Q: What does r2SCAN give for LaAuOTe (Cmme)?
A: The elastic constant (C11) is 123 GPa, the elastic constant (C12) is 41.9 GPa, the elastic constant (C13) is 61.0 GPa, the elastic constant (C22) is 131 GPa, the elastic constant (C23) is 43.5 GPa and the elastic constant (C33) is 97.8 GPa.

Q: What does HSE03 give for Sc3Pd2Au (P4/mmm)?
A: The lowest optical phonon at the zone centre (negative if imaginary) is 61.00 cm⁻¹.

Q: What does r2SCAN give for Na3Sc2Pb3 (P63/mcm)?
A: The bulk modulus is 36 GPa.

Task: estimate the r2SCAN result for ZnSiAsP (I2_12_12_1) (remark: signs depend on the cell's orientation).
Answer: ions' part of the Pockels coefficient (r63) -0.24 pm/V, ions' part of the Pockels coefficient (r41) -0.21 pm/V and ions' part of the Pockels coefficient (r52) -0.28 pm/V

Task: estimate the r2SCAN result for C12H14N4O6Hg (P-1) (on the lattice of C12H14N4O6Zn).
Answer: mean electron effective mass 1.78 m_e

Q: What does a dielectric-dependent hybrid + spin-orbit coupling give for the PbTiO3/NaSbO3 heterojunction, strained to LaGaO3 (001) (remark: this method failed a lab check: barrier for electrons)?
A: The electron barrier from the first layer into the second is -0.968 eV.

Task: estimate the r2SCAN result for BaRh2As2 (C2/c).
Answer: mean interband ε2 from 800 to 2500 nm 28

Task: estimate the r2SCAN result for Al on Sn's site next to Ga on Sn's site in rutile SnO2 (P42/mnm) (remark: the host may rearrange around Al_Sn–Ga_Sn(+1); a lower state of Al_Sn–Ga_Sn(+1) may be missing; the host may rearrange around Al_Sn–Ga_Sn(0)).
Answer: metastable transition level above valence band (+1/0) -0.19 eV